Q: What does r2SCAN+U give for BaMg30MnO32 [P4/mmm]?
A: The Mn quadrupolar coupling magnitude is 16.1 MHz and the highest Mn NQR frequency is 4.83 MHz.

Task: estimate the r2SCAN+rVV10 result for C8H8ClN3S [P-1].
Answer: Cl quadrupolar coupling magnitude 68.0 MHz and highest Cl NQR frequency 34.1 MHz

Q: What does DFT (r2SCAN) give for Sc3HfTi2N6 [C2/m]?
A: The Ti quadrupolar coupling magnitude is 2.97 MHz and the highest Ti NQR frequency is 0.633 MHz.

Q: What does DFT (r2SCAN) give for ZrTi2Al3 [Cmmm]?
A: The Ti quadrupolar coupling magnitude is 10.6 MHz and the highest Ti NQR frequency is 2.27 MHz.

Task: estimate the DFT (r2SCAN) result for LaZrFe2Ge2C [Cm].
Answer: Zr quadrupolar coupling magnitude 18.9 MHz, highest Zr NQR frequency 5.25 MHz, principal EFG component Vzz at the C site -1.15 ×10²¹ V/m² and EFG asymmetry (C) 0.75

Task: estimate the DFT (r2SCAN) result for VMoAs4 [Cm].
Answer: Mo quadrupolar coupling magnitude 3.02 MHz and highest Mo NQR frequency 0.829 MHz

Q: What does r2SCAN+rVV10 give for Ba8Sb3AsBr4 [R-3m]?
A: The As quadrupolar coupling magnitude is 27.5 MHz and the highest As NQR frequency is 13.8 MHz.

Task: estimate the r2SCAN+U result for CoCrTeO6 [P-31c].
Answer: Cr quadrupolar coupling magnitude 25.6 MHz, highest Cr NQR frequency 12.8 MHz, principal EFG component Vzz at the Te site 4.01 ×10²¹ V/m², EFG asymmetry (Te) 0.00, principal EFG component Vzz at the O site 8.86 ×10²¹ V/m² and EFG asymmetry (O) 0.86